Calculated properties

MgMoO₄ (space group C2/c, #15) by r2SCAN+rVV10 → bulk interlayer spacing 6.01 Å, nearest atom-pair distance across the interlayer gap 2.85 Å
Dy(NO₃)₃ (space group P2₁/c, #14) by r2SCAN+rVV10 → bulk interlayer spacing 10.84 Å, nearest atom-pair distance across the interlayer gap 2.91 Å
Ba₄IrPt (space group C2/c, #15) by r2SCAN+rVV10 → bulk interlayer spacing 8.91 Å, nearest atom-pair distance across the interlayer gap 4.48 Å
AgSb (space group Cmcm, #63) by r2SCAN+rVV10 → bulk interlayer spacing 7.12 Å, nearest atom-pair distance across the interlayer gap 3.26 Å
AgSnP2Se6 (space group C2) by r2SCAN+rVV10 → bulk interlayer spacing 6.75 Å, nearest atom-pair distance across the interlayer gap 3.83 Å
C10H6AgNO2 (space group C2/c) by r2SCAN+rVV10 → bulk interlayer spacing 3.17 Å, nearest atom-pair distance across the interlayer gap 2.10 Å